Computed values

Calculations on NaGa2Br3 [I4/mmm, No. 139] with r2SCAN+rVV10 yield an electron mass (in the ab plane) of 0.29 m_e and an electron mass (along c) of 0.57 m_e.

Calculations on Al2SiSe [I-42d, No. 122] with DFT (r2SCAN) yield an electron mass (in the ab plane) of 0.46 m_e and an electron mass (along c) of 0.39 m_e.

With r2SCAN+U+rVV10, we obtain for CrSbF10 [P2_1/c, No. 14] an electron mass (along b) of 42 m_e.

With r2SCAN+rVV10, we obtain for Cs2Th2S5 [Cmce, No. 64] an electron mass (along c) of 0.53 m_e, an electron mass (along b) of 0.56 m_e and an electron mass (along a) of 4.5 m_e.

Calculations on AgAlSe2 [R-3m] with DFT (r2SCAN) yield an electron mass (in the ab plane) of 0.31 m_e and an electron mass (along c) of 0.097 m_e.

With DFT (r2SCAN), we obtain for Na3Y2(BO3)3 [Amm2, No. 38] an electron mass (along c) of 0.52 m_e, an electron mass (along a) of 0.53 m_e and an electron mass (along b) of 0.66 m_e.

With DFT (r2SCAN), we obtain for Sr2PdPuO6 [R-3] an electron mass (in the ab plane) of 0.53 m_e and an electron mass (along c) of 0.90 m_e.

With DFT (r2SCAN), we obtain for ordered KMg0.5Zn0.5F3 [P4/mmm, No. 123] an electron mass (in the ab plane) of 0.57 m_e and an electron mass (along c) of 0.53 m_e.

Calculations on KSrCoBr5 [C2/c] with r2SCAN+U+rVV10 yield an electron mass (at 9° from c) of 30 m_e and an electron mass (at 9° from the normal to the bc plane) of 43 m_e.

Calculations on Ta3SBr6Cl [P3m1] with r2SCAN+rVV10 yield an electron mass (in the ab plane) of 6.4 m_e and an electron mass (along c) of 1.3 m_e.

Calculations on Ta6O13(TeO3)2 [P63/m] with r2SCAN+rVV10 yield an electron mass (in the ab plane) of 2.4 m_e and an electron mass (along c) of 1.9 m_e.

With DFT (r2SCAN), we obtain for HoSeF [Pnma] an electron mass (along b) of 0.33 m_e, an electron mass (along c) of 1.8 m_e and an electron mass (along a) of 2.0 m_e.